Calculated properties

At the r2SCAN meta-GGA level, indium arsenide shows a crystal density of 5.53 g/cm³, a formation energy ΔE_cp relative to the most competing phases of -309 meV atom⁻¹ and an atomisation energy per atom of 3.02 eV per atom. In experiments on InAs (F-43m), the density is 5.7 g/cm³ and the cohesive energy is 600 kJ/mol (zincblende, 298 K, atomization enthalpy from thermochemical data).